Simulation summary

## MgAuTa2 (P4/mmm)
PET-OMat-S (machine-learned potential) results
remark: without LO-TO splitting
highest zone-center phonon: 255 cm⁻¹

## Ir4Sc3Si4 (Immm)
r2SCAN meta-GGA results
calculated band gap: 0.00 eV

## ThCaI6 (P-31c)
r2SCAN+rVV10 results
formation energy: -1.56 eV per atom

## RhNaK2H6 (P-3m1)
r2SCAN meta-GGA results
electron effective mass: 0.81 electron masses

## Pt2Ni3B2 (C2/m)
r2SCAN meta-GGA results
density: 13.33 g/cm³
energy above competing phases: 35 meV/atom
cohesive energy: 5.62 eV/atom
states at Fermi level: 0.42 per eV per atom

## AlPtTa6 (Pm-3)
r2SCAN meta-GGA results
plasma frequency: 3.47 eV
rms Fermi velocity: 2.83 ×10⁵ m/s
resistivity times mean free path: 13.6 ×10⁻¹⁶ Ω m²

## Pd4PtMg (Cmmm), neutral B interstitial defect, 36-atom cell, from the pure elements
BEEF-vdW results
remark: doubtful: it includes the strain energy of another functional's geometry
formation energy: -0.43 eV

## CsKTl2I4 (P2/m)
r2SCAN+rVV10 results
energy above hull: 40 meV/atom
cohesive energy: 2.72 eV/atom
density: 4.91 g/cm³
formation energy with spin-orbit coupling: -1.146 eV/atom